## Ba2PtAgN in P4/mmm
r²SCAN+rVV10 results
zz component of the Ba electric-field-gradient tensor in its principal axis system: -20.8 ×10²¹ V/m²
ηQ(Ba): 0.17
magnitude of the Ba quadrupole coupling constant: 119 MHz
highest NQR transition frequency for Ba: 59.7 MHz
zz component of the Ag electric-field-gradient tensor in its principal axis system: -4.73 ×10²¹ V/m²
ηQ(Ag): 0.00

## YZnAl in Ima2
r2SCAN results
DOS(EF): 0.45 per eV per atom

## tin thiohypodiphosphate in C2/m
r²SCAN+rVV10 results
tin 5s occupation number per atom: 1.9
occupied Sn 5s band center relative to the valence band maximum: -5.59 eV
tin 5p occupation number per atom: 1.6
phosphorus 3p occupation number per atom: 2.9
sulfur 3p occupation number per atom: 4.5
occupied S 3p band center relative to the valence band maximum: -3.24 eV

## Cu2Cr3NbS8 in P2221
r2SCAN results
C44: 43.4 GPa
C55: 35.7 GPa
C66: 44.4 GPa

## cubanite (CuFe2S3) in Pnma
RPBE results
E_f: -0.36 eV/atom

## Sr2ScNbO6 in P21/c
r2SCAN results
clamped-ion dielectric permittivity ε(∞): 4.51
lowest zone-center optical phonon frequency: 80 cm-1
highest Γ-point phonon frequency including LO–TO splitting: 814 cm-1

## CdTlAsSe in R3m
LDA results
lowest zone-center optical phonon frequency (negative if imaginary): 30.28 cm-1

## TaTi in P-3m1, 4 + 4 superlattice
HSE06 results
density of states within about 0.4 eV of the Fermi energy: 0.933 states/eV per atom

## InGa2AlS6 in C2/c
r²SCAN with spin–orbit coupling results
spin-splitting energy ΔE (VB): 0.00 meV
spin-splitting coefficient αVB: 0.00 eV Å
spin-splitting energy ΔE (CB): 0.00 meV
spin-splitting parameter α of the conduction band: 0.00 eV Å

## scandium aluminate in R-3
PET-OMat-S (machine-learned potential) results
remark: without LO-TO splitting
highest-frequency Γ mode without LO–TO splitting: 680 cm-1

## NaZn4As3 in R-3m
r2SCAN results
E_hull: 0.0 meV atom⁻¹
cohesive energy per atom: 2.30 eV/atom
volumetric mass density: 5.23 g cm⁻³

## Cu2FeAlO4 in P-3m1, at 600 K
r²SCAN+U results
a-axis lattice thermal conductivity: 10 W m⁻¹ K⁻¹
lattice thermal conductivity κl in the b direction: 10 W m⁻¹ K⁻¹
lattice thermal conductivity along the c axis: 16 W m⁻¹ K⁻¹

## Ti4CSb2P in P-3m1
OFR2 results
volume per atom: 16.2 Å^3/atom

## Cs2NaYbI6 in Fm-3m
SevenNet-0 (machine-learned potential) results
volume per atom: 48.5 Å^3/atom

## NbVC in Cmmm
r²SCAN-L results
density of states within about 0.2 eV of the Fermi energy: 0.635 states/eV per atom

## Cu2MgTiSe4 in I-42m
r²SCAN with spin–orbit coupling results
remark: The undoped crystal's own electrons and holes change the coefficient by 10 μV/K or more up to 10¹⁸ per cm³ at 600 K and up to 10¹⁹ at 900 K, and the second set's often at heavier doping and lower temperature too. Those values hang on the gap, and on giving electrons and holes the same relaxation time. r2SCAN usually makes a gap too narrow. HSE06 gives these bands a gap of 1.71 eV
S_undoped(600 K): -166 μV/K
S_undoped(900 K): -49 μV/K

## Y6As2SbBi3 in C2/m
PET-MAD-S 1.6 (machine-learned potential) results
lowest zone-center optical phonon frequency (negative if imaginary): 44.95 cm-1

## Fr2NpS3 in C2/c
r²SCAN+rVV10 results
mean Fr Bader volume: 45.1 Å^3
mean Np Bader volume: 21.8 Å^3
mean S Bader volume: 37.4 Å^3

## TiRu2P3 in Pnma, no spin
r²SCAN+rVV10 results
volumetric mass density: 6.75 g cm⁻³
cohesive energy per atom: 5.64 eV/atom
density of states at the Fermi energy: 0.29 per eV per atom

## Y6SnAs2Te3 in C2/m
r²SCAN+rVV10 results
CIE 1976 lightness: 62
a* value: 2
b* value: 0.00
chroma C*: 2

## GdBiO3 in Cm
r2SCAN results
CBM effective mass: 0.83 m_0

## PdAu6In in Amm2
r2SCAN results
ħω_p: 6.79 eV
RMS Fermi velocity: 10.0 ×10⁵ m/s
resistivity–mean free path product (ρλ): 11.4 ×10⁻¹⁶ Ω m²
min. plasma freq.: 5.89 eV
max. plasma freq.: 7.63 eV
ρλ product along the best axis: 9.54 ×10⁻¹⁶ Ω m²

## Ta4Co5As5 in I-4, carbon dopant on an arsenic site (C_As), site 8g at 0.09 0.21 0.75
r²SCAN with HSE06 band edges results
zero-phonon line for hole capture in charge state -1: 1.09 eV
lattice relaxation energy for hole capture by the -1 charge state: 0.28 eV
mean phonon energy ħω for hole capture at q = -1: 26 meV
S (Huang–Rhys, lower bound) for h⁺ capture at q = -1: 10.8
classical barrier ΔEb for non-radiative hole capture in the -1 charge state: 0.59 eV
peak photon energy emitted if hole capture by the -1 charge state is radiative: 0.81 eV

## Rh3Sb in P63/mmc
r2SCAN results
CIE 1976 lightness: 85
a* value: -2
b* value: 6
chroma C*: 7